{"formula": "CmIO5", "sg": "C2/c", "xc": "HSE06", "theoretical direct gap Eg^dir [eV]": 2.92, "theoretical fundamental gap including spin–orbit effects [eV]": 2.34}
{"formula": "RbLuBeF6", "sg": "P21/m", "xc": "HSE06", "theoretical direct gap Eg^dir [eV]": 9.92, "theoretical fundamental gap including spin–orbit effects [eV]": 9.78, "theoretical lowest direct bandgap including spin-orbit interaction [eV]": 9.89}
{"formula": "Cs2U2O5F2", "sg": "C2/m, monoclinic", "xc": "r2SCAN+U", "theoretical direct gap Eg^dir [eV]": 1.98, "theoretical fundamental gap including spin–orbit effects [eV]": 1.55}
{"formula": "wolframite-type scandium tantalate", "sg": "P2/c, monoclinic", "xc": "HSE06", "theoretical direct gap Eg^dir [eV]": 5.81, "theoretical fundamental gap including spin–orbit effects [eV]": 5.80}
{"formula": "Tl2PaTe3", "sg": "C2/m", "xc": "HSE06", "theoretical direct gap Eg^dir [eV]": 2.08}
{"formula": "Cs3La2CeTe6", "sg": "C2/m, monoclinic", "xc": "HSE06", "theoretical direct gap Eg^dir [eV]": 2.57}
{"formula": "ScMgIrSn", "sg": "F-43m", "xc": "HSE06", "theoretical direct gap Eg^dir [eV]": 1.45, "theoretical fundamental gap including spin–orbit effects [eV]": 1.07, "theoretical lowest direct bandgap including spin-orbit interaction [eV]": 1.40}
{"formula": "CaTeO3", "sg": "P21", "xc": "HSE06", "theoretical direct gap Eg^dir [eV]": 4.42, "theoretical fundamental gap including spin–orbit effects [eV]": 4.41, "theoretical lowest direct bandgap including spin-orbit interaction [eV]": 4.41}